formula	symmetry	system	theory	result	observed
cubic Co3Ge7	Im-3m, cubic	-	a learned potential, quasi-harmonic to first order, at constant pressure, on a structure that the potential relaxed and DFT didn't	constant-pressure heat capacity at 300 K from a machine-learning potential 238 J/(mol K)	-
tetragonal Pt4ZnAlSi	P4/mmm, tetragonal	-	r²SCAN, harmonic	r2SCAN ratio of the top to the bottom of the first phonon gap (1 if gapless) 1.16; zero-point energy (ZPE) calculated with r2SCAN 32.2 meV atom⁻¹; S_vib(298 K, r2SCAN) 237.3 J/(mol K)	-
Ba2Mg17	R-3m	-	PET-MAD corrected by r²SCAN, by thermodynamic integration	heat of fusion by a potential corrected by DFT 234 kJ/mol; ΔV_fus/V (interatomic potential with DFT correction) 4.8 %; melting point 1021 K	melting point = 707 °C
Co2NiBe3	P-3m1	-	r²SCAN, harmonic, at constant volume	lattice specific heat at 298 K in the harmonic approximation (r2SCAN) 113.4 J/(mol K)	-
orthorhombic NaFe4S4	Cmmm, orthorhombic	element: Fe	PBEsol, harmonic	PBEsol first phonon gap edge ratio (upper/lower, 1 if gapless) 1.23; phonon zero-point energy (ZPE) with the PBEsol functional 50.7 meV atom⁻¹; S_vib (298 K, PBEsol) 218.7 J/(mol K); PBEsol iron phonon band center 265 cm^-1; PBEsol ⟨F⟩ of Fe 280 N/m	-
cubic TiIr2Zn	Fm-3m, cubic	element: Zn	PBEsol, harmonic	PBEsol first phonon gap edge ratio (upper/lower, 1 if gapless) 1.13; phonon zero-point energy (ZPE) with the PBEsol functional 33.5 meV atom⁻¹; S_vib (298 K, PBEsol) 126.0 J/(mol K); PBEsol zinc phonon band center 196 cm^-1; PBEsol ⟨F⟩ of Zn 157 N/m; PBEsol rms displacement of Zn along one axis at 0 K 0.0382 Å	-
rhombohedral Y2S3	R-3c, rhombohedral	-	r²SCAN, quasi-harmonic to first order, at constant pressure	heat capacity at constant pressure at 300 K (r2SCAN) 116.0 J/(mol K)	-
halite (NaCl)	-	-	GGA-PBE	direction-averaged CLTE at 300 K 41.26 10⁻⁶/K; Grüneisen constant γ at 300 K 1.706; constant-pressure heat capacity (Cp) at 300 K 51.08 J/(mol K); S(298.15 K) 74.30 J/(mol K)	linear thermal expansion coefficient = 41.1 10⁻⁶/K (rocksalt), Grüneisen parameter = 1.61 (298 K, from expansion), heat capacity = 51.4 J/(mol K) (298 K), standard entropy = 72.13 J/(mol K) (298.15 K)